HfSeS (P3m1) was studied in HSE06+D3, where its cell volume equals 67.41 Å³ and its number of formula units Z equals 1. ScCuTe2 (I-42d) was studied in PBEsol, where its cell volume equals 470.0 Å³ and its number of atoms in the cell equals 16. ZnPdTi2 (I4/mmm) was studied in PET-MAD-S 1.6 (machine-learned potential), where its cell volume equals 122.0 Å³, its number of atoms in the cell equals 8 and its volume per atom equals 15.26 Å³. ordered ZrIn0.25Ga2.75 (I4/mmm) was studied in r²SCAN, where its cell volume equals 562.2 Å³ and its number of atoms in the cell equals 32.